First-principles data

At the MACE-MPA-0+D3(BJ) (machine-learned potential) level, As2S2Se [R3m] shows an elastic constant C44 of 5.77 GPa and a Voigt-Reuss-Hill Poisson ratio ν_VRH of 0.320.
According to MACE-MPA-0 (machine-learned potential), Nb5RuSi2 [P-4m2] has an elastic constant C44 of 64.99 GPa, a maximum zone-centre vibrational frequency of the computational cell of 308.8 cm^-1, a Voigt-Reuss-Hill Poisson ratio ν_VRH of 0.318, a polycrystalline longitudinal elastic wave velocity vl of 6.346 km s⁻¹, a vt (polycrystal) of 3.277 km s⁻¹ and a Debye temperature ΘD from the average sound velocity of 432.0 K.
In the lab, CdSnP2 (I-42d) shows a Debye temperature of 264 K (chalcopyrite). According to r2SCAN, chalcopyrite CdSnP2 [I-42d] has an elastic constant C44 of 43.38 GPa, a Voigt-Reuss-Hill Poisson ratio ν_VRH of 0.291, a polycrystalline longitudinal elastic wave velocity vl of 4.752 km s⁻¹, a vt (polycrystal) of 2.581 km s⁻¹ and a Debye temperature ΘD from the average sound velocity of 291.2 K.
According to PET-OMAD-S (machine-learned potential), Ag₄Cu₃Al [I4/mmm] (keeping the Pt₄Cu₃Al lattice) has an elastic constant C44 of 96.85 GPa, a Voigt-Reuss-Hill Poisson ratio ν_VRH of 0.398, a polycrystalline longitudinal elastic wave velocity vl of 4.854 km s⁻¹, a vt (polycrystal) of 1.995 km s⁻¹ and a Debye temperature ΘD from the average sound velocity of 283.1 K.